Q: What does HSE give for GdCo3B2 [P6/mmm]?
A: The total magnetic moment per atom is 1.36 μB per atom.
When it is measured, the saturation moment per atom is 1.07 μB.

Q: What does r2SCAN+rVV10 give for Rb2TcBr4F2 [C2/m]?
A: The total magnetic moment per atom is 0.00 μB per atom.

Q: What does HSE give for Rb2TiTeO6 [Fm-3m]?
A: The calculated lowest direct bandgap is 2.72 eV.

Q: What does r²SCAN give for the beta-CdP2(103) surface [P4_32_12] (outermost layer P, subsurface Cd)?
A: The occupied surface-state energy relative to the VBM is 0.39 eV, the E_CBM − E_SS (lowest unoccupied surface state) is 1.13 eV and the direction-averaged surface stress (tensile positive) is 0.0 N/m.

Q: What does r2SCAN with spin–orbit coupling give for MgInVO4 [C2/m]?
A: The V orbital moment for magnetization along the b axis is -0.040 Bohr magnetons.

Task: estimate the r2SCAN+rVV10 result for NbPdTe5 [Pnma].
Answer: shear elastic modulus 15.7 GPa, elastic modulus (E) 41.0 GPa, Poisson ratio 0.31, density ρ 7.20 g/cm3, bulk modulus (K) 26.3 GPa and A_U 5.2

Q: What does DD-RSH-CAM give for Li on Zn's site in ZnSiAsP [I212121]?
A: The (-/0) thermodynamic transition level above the valence band edge is 0.04 eV and the (-/0) thermodynamic transition level below the conduction band edge is 1.81 eV.

Q: What does r²SCAN give for Lu3NiRh2 [P4/mmm]?
A: The bare conduction-electron plasma energy E_p is 5.01 eV, the smallest principal value of unscreened ħω_p is 4.47 eV, the position of the lowest plasmon resonance is 11.63 eV, the localized surface plasmon resonance quality factor −ε_1/ε_2 at 633 nm is 0.57, the solar absorptance of an opaque sample is 39 % and the daylight transmittance of a 10 nm film is 48 %.

Task: estimate the r²SCAN result for Hf3Ni2CuAl3 [P-62m] (remark: metallic, and in good metals electrons carry most of the heat).
Answer: K/μ 3.05, longitudinal wave speed c_L 4.81 km s⁻¹, shear wave velocity 2.30 km s⁻¹, Debye-averaged speed of sound 2.59 km s⁻¹, Debye temp. 308 K and κ_L,min 0.84 W/m·K

Task: estimate the r²SCAN result for the LiAlGeS4(110) surface [I-4].
Answer: specific surface energy 0.63 J m⁻²

Q: What does r2SCAN+rVV10 with HSE06 band edges give for P21/c ZnAs2(100) on P-3m1 Sm2O2Se(01-11) (remark: 4f levels left out)?
A: The VBO (ZnAs2 − Sm2O2Se) is 1.29 eV and the CBO (ZnAs2 − Sm2O2Se) is -0.81 eV.

Task: estimate the r2SCAN+rVV10 with HSE06 band edges result for a Cd self-interstitial (Cd_{i}) in HgCd3S4 [P-43m] (optimal growth conditions for forming the defect) (remark: further charges may be stable).
Answer: E_form at the VBM (q = +2) -0.45 eV, E_form at the VBM (q = +1) 1.15 eV and E_form at the VBM (q = 0) 2.80 eV